Computed values

When YHfPO2 (P3m1) is calculated with DFT-PBE, the conventional cell volume (5 atoms) is 76.95 Å³.
We ran r²SCAN+rVV10 on SeO2 (Ama2) and found that its volume of the conventional unit cell (Z = 4) is 166.9 Å³.
We ran DFT-PBE on AgCoAlO3 (Imm2) (remark: not the ground state) and found that its cell volume is 136.4 Å³ and its number of atoms in the cell is 12.
When HfSnO4 (P-4m2) is calculated with PET-OMat-S (machine-learned potential), the volume of the unit cell (Z = 1) is 69.93 Å³.
We ran PET-OMAD-S (machine-learned potential) on HgZnS2 (P3m1) and found that its unit-cell volume is 88.36 Å³ and its number of formula units Z is 1.
We ran DFT-r2SCAN on In5AsSb4 (R3m) and found that its conventional cell volume (hexagonal axes) is 1016 Å³ and its number of atoms in the cell is 30.
When InGaAlP3 (Cm) is calculated with GFN1-xTB (tight binding), the volume of the conventional unit cell (12 atoms) is 276.9 Å³.
When Ba2PdCuP2 (Amm2) is calculated with PET-OMat-S (machine-learned potential), the unit cell volume (12 atoms) is 291.8 Å³.
We ran DFT-PBEsol on InGaAlN3 (P2_1) and found that its unit cell volume is 146.7 Å³ and its number of atoms in the cell is 12.
When TiGeO4 (I-4m2) is calculated with DFT-r2SCAN, the cell volume V (Z = 2) is 132.4 Å³.
We ran vdW-DF3-opt2 on HfAlSe (P4/nmm) and found that its conventional cell volume is 114.7 Å³ and its number of formula units Z is 2.
When chalcopyrite ZnSnAs2 (I-42d) is calculated with DFT-HSE06, the unit cell volume is 408.4 Å³, the number of atoms in the cell is 16 and the volume per atom is 25.52 Å³.
We ran DFT-r2SCAN on B2 MgAu and found that its conventional cell volume is 34.84 Å³ and its number of atoms in the cell is 2.
When Sc4SbTe4 (C2/m) is calculated with PET-OMAD-S (machine-learned potential), the volume of the unit cell is 480.8 Å³ and the number of formula units Z is 2.
When Bi2NbVO8 (I-4m2) is calculated with PET-MAD-S 1.6+D3(BJ) (machine-learned potential), the conventional cell volume (Z = 2) is 355.6 Å³ and the volume per atom is 14.82 Å³.
We ran DFT-HSE06 on SnW2O7 (P2/c) and found that its volume of the unit cell is 269.8 Å³ and its number of formula units Z is 2.
When hexagonal Li3P is calculated with r²SCAN+rVV10, the unit cell volume is 116.3 Å³ and the number of formula units Z is 2.
We ran DFT-PBEsol on Ti6Zn4AlCd (C2/m) and found that its cell volume (24 atoms) is 371.8 Å³ and its volume per atom is 15.49 Å³.
When Cs3Ta2NbO9 (Cmmm) is calculated with DFT-PBEsol, the volume of the conventional unit cell (30 atoms) is 411.9 Å³ and the volume per atom is 13.73 Å³.
When Nb2CSi (Pmmn) is calculated with PET-OMAD-S (machine-learned potential), the volume of the conventional unit cell (8 atoms) is 111.2 Å³ and the volume per atom is 13.89 Å³.
When Ti8Cr (I4/mmm) is calculated with PET-OMat-S (machine-learned potential), the cell volume V is 299.0 Å³ and the number of formula units Z is 2.
When phase III KNO3 is calculated with SevenNet-0 (machine-learned potential), the cell volume V (hexagonal axes) is 245.7 Å³ and the number of formula units Z is 3.
When HfZrN2 (C2/m) is calculated with PET-OMAD-S (machine-learned potential), the unit cell volume is 370.3 Å³ and the number of formula units Z is 8.
When GdAg8In7Te12Se4 (P1) is calculated with r²SCAN+rVV10, the unit cell volume is 1032 Å³ and the number of atoms in the cell is 32.